{"formula": "Sc6GaTe2", "sg": "P-62m, no. 189", "xc": "r2SCAN meta-GGA", "magnetic moment per atom [μB/atom]": 0.00}
{"formula": "TlBS2", "sg": "R-3m, no. 166", "xc": "r2SCAN meta-GGA", "magnetic moment per atom [μB/atom]": 0.00}
{"formula": "Y3InO6", "sg": "R-3", "case": "Y on In's site, site 3b at 0 0 0.5, in the growth that favours it most", "xc": "r²SCAN with HSE06 band edges", "remark": "further charges may be stable; Its formation energy is below zero at every Fermi level, so either the crystal takes up this defect in bulk, or a competing phase that would limit it isn't listed", "ΔEf(q = 0) with the Fermi energy at the VBM [eV]": -0.12}
{"formula": "AgCd2GaSe4", "sg": "I-42m, no. 121", "xc": "r²SCAN+rVV10", "axial strain εa (%) at a volume strain of 1%": 0.29, "relative change in cell parameter c (%) for a relative volume change of 1%": 0.41}
{"formula": "Nb2MnFe2Al", "sg": "Cmcm", "xc": "optB88-vdW", "remark": "doubtful: it includes the strain energy of another functional's geometry", "formation energy per atom [eV atom⁻¹]": -0.25}
{"formula": "Sr2Pt3AlGe4", "sg": "P-4m2, no. 115", "xc": "r2SCAN meta-GGA", "resistivity–mean free path product along the worst axis [×10⁻¹⁶ Ω m²]": 27.9}
{"formula": "rutile SnO2", "experimental value": "electron mass = 0.3 m_e (density-of-states)", "xc": "r2SCAN meta-GGA", "conduction-band effective mass [m0]": 0.22}
{"formula": "V8Zn", "sg": "I4/mmm", "xc": "PET-OMat-S (machine-learned potential)", "average volume per atom [Å³/atom]": 13.6}
{"formula": "CeNI", "sg": "P4/nmm", "xc": "r²SCAN+rVV10 shifted to the HSE06 gap", "index of refraction at 589 nm for light polarized perpendicular to the c-axis": 3.41, "refractive index along the c axis at 589 nm": 3.00}
{"formula": "AgSeO4", "sg": "P-1, no. 2", "xc": "r2SCAN meta-GGA", "electron effective mass along a direction 20° from [11−1] [m0]": 1.5, "mn* at 29° to the bc-plane normal [m0]": 19}
{"formula": "YBi2O4Cl", "sg": "P4/mmm", "case": "at 600 K", "xc": "r2SCAN meta-GGA", "phonon thermal conductivity [W/(m K)]": 3.6, "phonon thermal conductivity of the isotopically pure crystal [W/(m K)]": 3.6, "lattice thermal conductivity at a crystallite size of 100 nm [W/(m K)]": 3.0, "phonon thermal diffusivity [mm²/s]": 1.5, "CV [MJ/(m³ K)]": 2.37, "Cv-weighted anharmonic phonon linewidth as % of frequency": 6.3}
{"formula": "Pnnm NiSb2(101) on I-42m V3S(110)", "xc": "r²SCAN+rVV10", "work of separation (WoS) [J/m2]": 2.01, "smallest cross-interface atomic separation [Å]": 2.63, "work function difference (film minus the substrate) [eV]": 1.14}
{"formula": "HgCd3S4", "sg": "P-43m, no. 215", "case": "vacant cadmium site", "xc": "r²SCAN+rVV10 with HSE06 band edges", "remark": "further charges may be stable", "charge-state transition level (4+/2+) referenced to the VBM [eV]": 0.17, "charge-state transition level (4+/2+) under the CBM [eV]": 1.49, "charge-state transition level (2+/0) referenced to the VBM [eV]": 0.51, "charge-state transition level (2+/0) under the CBM [eV]": 1.15, "charge-state transition level (0/2-) referenced to the VBM [eV]": 0.87, "charge-state transition level (0/2-) under the CBM [eV]": 0.79}
{"formula": "Rb2Sr(SeO4)2", "sg": "R-3m, no. 166", "case": "n-type conduction", "xc": "r²SCAN with spin–orbit coupling", "thermopower at 900 K for a doping level of 1e+18 cm⁻³ [μV K⁻¹]": -555, "thermopower at 900 K for a doping level of 1e+19 cm⁻³ [μV K⁻¹]": -358, "thermopower at 900 K for a doping level of 1e+20 cm⁻³ [μV K⁻¹]": -174}
{"formula": "Sr2Ag12Al5", "sg": "R-3m, no. 166", "xc": "r2SCAN meta-GGA", "ratio of absorption cross-section to particle volume for a small sphere suspended in water at wavelengths of 400 to 700 nm [μm²/μm³]": 21, "ratio of absorption cross-section to particle volume for a small sphere suspended in water at wavelengths of 700 to 1350 nm [μm²/μm³]": 2.8}
{"formula": "Rb2ZnAsH", "sg": "P21/m", "xc": "r²SCAN+rVV10", "calculated smallest direct band-gap energy Eg,dir [eV]": 2.00}
{"formula": "CaY3Ni14", "sg": "R3m, no. 160", "xc": "r2SCAN meta-GGA", "average Bader volume of Ca [Å³]": 11.9, "average Bader volume of Y [Å³]": 14.3, "average Bader volume of Ni [Å³]": 13.8}
{"formula": "Heusler Ru2MnSi", "sg": "Fm-3m", "xc": "r2SCAN meta-GGA", "real relative permittivity (n² − k²) at 633 nm": 14, "ε2 at 633 nm": 25}
{"formula": "RuFeIrSi", "sg": "F-43m, no. 216", "xc": "r2SCAN meta-GGA", "electronic DOS in a window of about ±0.4 eV centered on the Fermi energy [states/eV per atom]": 0.563, "near-EF spin polarization [%]": -54.99, "largest local spin magnetic moment μ_spin [Bohr magnetons]": 3.240}
{"formula": "La4Pd3Ga", "sg": "Pmm2", "xc": "r2SCAN meta-GGA", "unscreened plasma energy of the conduction electrons [eV]": 3.00, "lowest principal unscreened plasma frequency [eV]": 2.07, "lowest plasmon energy [eV]": 10.89, "−ε′/ε″ (633 nm)": 0.16, "solar-weighted absorptance of an optically thick sample [%]": 43, "luminous transmittance of a 10 nm thick film [%]": 33}
{"formula": "V2O3F3", "sg": "Cm, no. 8", "xc": "r²SCAN+U+rVV10", "calculated smallest direct band-gap energy Eg,dir [eV]": 1.40}
{"formula": "La3Al2Si3", "sg": "Cmcm, no. 63", "xc": "r2SCAN meta-GGA", "μ0M [T]": 0.031, "spin polarisation at the Fermi level [%]": -26}
{"formula": "fülöppite (Pb3Sb8S15)", "experimental value": "band gap = 1.6 eV (fülöppite)", "xc": "HSE06 hybrid DFT", "calculated energy gap [eV]": 2.19}
{"formula": "NaB15", "sg": "Imma, no. 74", "xc": "PBE0", "formation energy per atom [eV atom⁻¹]": -0.05}